Compound, Symmetry, System, Functional, Result
lutetium oxybromide, P4/nmm, -, r2SCAN, optical permittivity ε_opt 3.85; frequency of the lowest-lying optic mode at the zone centre 58 cm^-1; top of the phonon spectrum at Γ with the LO–TO correction applied 594 cm^-1; mean infrared-active phonon frequency 65 cm^-1
BaTiSe3, P63/mmc, -, r2SCAN+rVV10, D_calc 5.46 g/cm^3; formation energy with respect to competing phases 5 meV/atom; energy of cohesion 4.82 eV per atom; electronic DOS g(EF) 0.22 per eV per atom
BaCd4As3, R-3m, "wavelength: 1550, thickness: 10", r2SCAN, difference in reflectivity between polarization directions at a wavelength of 1550 nm 42 points
PbSiO4, I41md, -, PBEsol, V/N 10.9 Å^3/atom
TiCoGe, Pnma, -, r2SCAN, D_calc 7.25 g/cm^3; energy of cohesion 5.00 eV per atom; electronic DOS g(EF) 0.49 per eV per atom
ZrBi2, I4/mcm, -, PBEsol with the coupling to phonons, electronic heat capacity coefficient γel 2.04 mJ/(mol K²)
ScTiN2, P4/mmm, 1/1 superlattice, PBEsol, ρ0λ along c 9.440 10⁻¹⁶ Ω m²
KSnP, P6_3mc, -, LDA, lowest optical phonon frequency at Γ (imaginary shown as negative) 43.19 cm^-1
K2PbSnO3, P21, -, r2SCAN, V/N 22.1 Å^3/atom
KNaTe, Pnma, "(001) face, d_slab = 9.4 Å", HSE06@PBE, calculated bandgap energy 2.47 eV
dolomite-type SrMg(CO3)2, -, -, HSE06, E_form -2.24 eV per atom
SnGe2Si3N8, Pm, P = 15 GPa, optB88-vdW, calculated minimum direct band gap 2.648 eV